Calculated properties

compound; space group; system; theory; cell volume per atom [Å3/atom]
IrNiRu2Sr2As4; C222; -; vdW-DF3-opt2; 19.5
AlGaCu2O4; P-3m1; -0.8% biaxial strain in the (0001) plane; r2SCAN; 10.3
FeV4Ge3; I4/mcm; -; PBEsol; 13.1
HfCuLi2O4; I-4m2; -; r2SCAN; 9.7
IrRh7Ni4; P-1; -; r2SCAN; 12.9
AuPdHfSc; F-43m; -; r2SCAN; 18.7
InAl2GaP3As; Pm; -; r2SCAN; 22.2
AlIn2Zr; I-4m2; -; r2SCAN; 20.8
V3O8H; P21/m; -; r2SCAN+rVV10; 10.9
iron(III) tellurite; Pnma; -; r2SCAN; 13.2
Zn5Co2Y; Immm; -; r2SCAN; 15.7
Ca2ICl3; Cm; -; r2SCAN+rVV10; 31.5